When LaYRh₆B₄ (Pmmm) is calculated with DFT (r2SCAN), the ħω_p is 4.48 eV, the root-mean-square Fermi velocity is 4.97 ×10⁵ m/s, the resistivity–mean free path product (ρλ) is 13.2 ×10⁻¹⁶ Ω m², the minimum unscreened plasma frequency is 2.59 eV, the highest plasma frequency ω_p in any direction is 6.79 eV and the product of resistivity and electron mean free path along the most favourable axis is 6.15 ×10⁻¹⁶ Ω m².
We ran hybrid DFT (HSE06) on MnFeF₄ (Pnc2) and found that its theoretical minimum vertical gap between the valence and conduction bands is 3.52 eV.
When CoNi₃ (I4/mmm) is calculated with DFT (r2SCAN), the CIELAB lightness is 85, the a* coordinate in CIELAB color space is 1, the yellowness (b*) is -1 and the CIE 1976 a,b chroma is 1.
We ran Meep, on r2SCAN on SrSb₃ (C2/m) and found that its wire-grid polarizer extinction ratio at 365 nm is 31.1 dB and its pass-axis transmittance of the wire grid at 365 nm is 66 %.
We ran r2SCAN+rVV10 on Ba₄SiAs₄ (P4₂/nmc) and found that its distance to the convex hull is 31 meV/atom, its E_coh is 4.09 eV/atom and its density is 4.92 g/cm³.
When the (31-1) surface of Ba2Cu(BO3)2 (C2/m) (ending in O over B) is calculated with DFT (r2SCAN), the specific surface energy is 0.6 J/m2.
When Li₂InAsS₄ (Imma) is calculated with r2SCAN shifted to the HSE06 gap, the index of refraction for a-polarized light (589 nm) is 3.49, the index of refraction along b at a wavelength of 589 nm is 3.25 and the refractive index along the c axis at 589 nm is 3.31.
We ran hybrid DFT (HSE06) on substitutional C on the N site (C_N) in ZnTa₂N₄ (Fd3̄m) (1 of 32 replaced) and found that its theoretical largest spacing between adjacent energy levels near the Fermi level is 1.415 eV and its theoretical occupied-unoccupied gap is 0.000 eV.